Simulation summary

| compound | symmetry | theory | result |
|---|---|---|---|
| ZrTi6Bi6 | P6/mmm | DFT-r2SCAN | unscreened Drude plasma frequency ħω_p 2.83 eV; lowest volume plasmon energy Ep 17.06 eV; solar absorptance of an opaque sample 45 %; visible light transmittance of a 10 nm film 22 %; hyperbolic bandwidth 0.00 eV; avg. Im ε_inter for λ from 800 to 2500 nm 38 |
| Zr5S4 | I4/m | DFT-r2SCAN | unscreened Drude plasma frequency ħω_p 2.39 eV; lowest unscreened intraband plasma energy over electric-field directions 2.32 eV; lowest volume plasmon energy Ep 19.66 eV; −ε1/ε2 at 633 nm 0.10; solar absorptance of an opaque sample 48 %; visible light transmittance of a 10 nm film 35 % |
| Y5MgAg6 | Immm | DFT-r2SCAN | unscreened Drude plasma frequency ħω_p 3.73 eV; lowest unscreened intraband plasma energy over electric-field directions 3.44 eV; lowest volume plasmon energy Ep 11.54 eV; −ε1/ε2 at 633 nm 0.67; solar absorptance of an opaque sample 36 %; visible light transmittance of a 10 nm film 50 % |
| Sc3OsZn2 | Cmmm | DFT-r2SCAN | unscreened Drude plasma frequency ħω_p 3.48 eV; lowest unscreened intraband plasma energy over electric-field directions 2.65 eV; lowest volume plasmon energy Ep 13.55 eV; solar absorptance of an opaque sample 48 %; visible light transmittance of a 10 nm film 22 %; hyperbolic bandwidth 0.00 eV |
| Sr2PtAu3Ge4 | P-4m2 | DFT-r2SCAN | unscreened Drude plasma frequency ħω_p 5.04 eV; lowest unscreened intraband plasma energy over electric-field directions 3.33 eV; lowest volume plasmon energy Ep 13.04 eV; −ε1/ε2 at 633 nm 0.45; solar absorptance of an opaque sample 37 %; visible light transmittance of a 10 nm film 35 % |
| Pt3GaB | P21/m | DFT-r2SCAN | unscreened Drude plasma frequency ħω_p 4.69 eV; lowest unscreened intraband plasma energy over electric-field directions 3.51 eV; lowest volume plasmon energy Ep 19.22 eV; solar absorptance of an opaque sample 43 %; visible light transmittance of a 10 nm film 23 %; hyperbolic bandwidth 0.00 eV |
| Sc2Pt9Ag | P4/mmm | DFT-r2SCAN | unscreened Drude plasma frequency ħω_p 4.93 eV; lowest unscreened intraband plasma energy over electric-field directions 3.99 eV; solar absorptance of an opaque sample 35 %; visible light transmittance of a 10 nm film 11 %; hyperbolic bandwidth 0.00 eV; avg. Im ε_inter for λ from 800 to 2500 nm 43 |
| Sr3FeTiO7 | I4mm | r2SCAN+U | unscreened Drude plasma frequency ħω_p 1.83 eV; lowest unscreened intraband plasma energy over electric-field directions 0.33 eV; lowest volume plasmon energy Ep 1.06 eV; photon-energy span of the clear window above the plasmon 0.00 eV; solar absorptance of an opaque sample 79 %; visible light transmittance of a 10 nm film 79 % |
| Hf4AgIn | Cmmm | DFT-r2SCAN | unscreened Drude plasma frequency ħω_p 3.48 eV; lowest unscreened intraband plasma energy over electric-field directions 3.00 eV; lowest volume plasmon energy Ep 13.62 eV; solar absorptance of an opaque sample 43 %; visible light transmittance of a 10 nm film 25 %; hyperbolic bandwidth 0.00 eV |
| LaMg2Pd2 | I4/mmm | DFT-r2SCAN | unscreened Drude plasma frequency ħω_p 4.82 eV; lowest unscreened intraband plasma energy over electric-field directions 4.75 eV; lowest volume plasmon energy Ep 9.80 eV; −ε1/ε2 at 633 nm 0.93; solar absorptance of an opaque sample 32 %; visible light transmittance of a 10 nm film 44 % |
| Y2Pt3ZnGe4 | P-4m2 | DFT-r2SCAN | unscreened Drude plasma frequency ħω_p 4.85 eV; lowest unscreened intraband plasma energy over electric-field directions 4.39 eV; lowest volume plasmon energy Ep 16.12 eV; solar absorptance of an opaque sample 43 %; visible light transmittance of a 10 nm film 31 %; hyperbolic bandwidth 0.00 eV |
| Sr2AgZn | P21/m | DFT-r2SCAN | unscreened Drude plasma frequency ħω_p 3.74 eV; lowest unscreened intraband plasma energy over electric-field directions 2.87 eV; lowest volume plasmon energy Ep 4.28 eV; photon-energy span of the clear window above the plasmon 0.00 eV; −ε1/ε2 at 633 nm 1.1; solar absorptance of an opaque sample 29 % |
| HfGe2 | P6222 | DFT-r2SCAN | unscreened Drude plasma frequency ħω_p 5.27 eV; lowest unscreened intraband plasma energy over electric-field directions 5.02 eV; lowest volume plasmon energy Ep 18.56 eV; solar absorptance of an opaque sample 38 %; visible light transmittance of a 10 nm film 15 %; hyperbolic bandwidth 0.00 eV |